{"compound": "Y2HfPd9", "space_group": "P4/mmm", "method": "r2SCAN", "computed band gap [eV]": 0.00}
{"compound": "Al3InSb3As", "space_group": "#156", "method": "HSE06", "computed band gap [eV]": 0.33}
{"compound": "Sr5Cu2O8", "space_group": "I4/mmm", "method": "HSE06", "computed band gap [eV]": 2.03}
{"compound": "CoZrMg", "space_group": "#63", "system": "under an applied pressure of 9 GPa", "method": "r2SCAN+rVV10", "computed band gap [eV]": 0.00}